Calculated properties

According to r²SCAN, the (1 1 1) surface plane of orthorhombic strontium titanium oxide Sr<sub>4</sub>Ti<sub>4</sub>O<sub>11</sub> in Amm2 (Sr<sub>2</sub>O<sub>5</sub>-terminated, with 2 Ti beneath) has a WF of 2.99 eV.
According to r²SCAN, TiNbP2 in P-3m1 has an unscreened intraband plasma energy of 2.95 eV, a lowest bare plasma energy over all polarisations of 2.34 eV, a lowest plasmon energy ħω_pl of 20.09 eV, a solar absorptance of an opaque sample of 45 %, a T<sub>vis</sub> of a 10 nm film of 25 % and a width of the hyperbolic frequency range of 0.00 eV.
At the r²SCAN level, Ga-jadeite (NaGaSi<sub>2</sub>O<sub>6</sub>) shows an averaged Na self-IFC of 64 N/m, an averaged Ga self-IFC of 277 N/m, an averaged Si self-IFC of 743 N/m and an averaged O self-IFC of 341 N/m.
At the r²SCAN+rVV10 level, MgB<sub>2</sub>(10-11) on a BiFeO<sub>3</sub>(11-20) substrate shows a shortest nearest-neighbor distance across the interface of 1.41 Å and an interface dipole barrier of -0.606 eV.
At the r²SCAN level, monoclinic thallium tungsten oxide Tl<sub>2</sub>W<sub>2</sub>O<sub>7</sub> in P2<sub>1</sub>/c shows an average Bader volume per Tl atom of 27.2 Å3, an average Bader volume per W atom of 9.0 Å3 and an average Bader volume per O atom of 13.8 Å3.
According to r²SCAN, tetragonal strontium manganese ruthenium germanide SrMnRuGe<sub>2</sub> in I-4m2 has a Fermi-level density of states of 0.39 per eV per atom.
At the optPBE-vdW level, tetragonal barium yttrium boride BaYB<sub>12</sub> in P4/mmm shows a density of states N(E) averaged over approximately E<sub>F</sub> ± 0.4 eV of 0.072 states/eV per atom.
At the r²SCAN level, tetragonal Sc-Cu-Ag compound Sc<sub>2</sub>Cu<sub>3</sub>Ag in P4mm shows a plasma frequency ω<sub>p</sub> of 4.17 eV, an RMS Fermi velocity of 5.41 ×10⁵ m/s, a ρ<sub>0λ</sub> product of 16.0 ×10⁻¹⁶ Ω m², a minimum plasma frequency of 3.49 eV, a ħω_p (max) of 4.47 eV and a ρλ along the most favorable axis of 14.1 ×10⁻¹⁶ Ω m².